formula & space group & method & current weighted mean free path at 300 K [nm] & size of the currents spin polarisation [%] \\
\hline
YMn6Ge6 & P6/mmm & PBEsol & 8.7 & 0.0 \\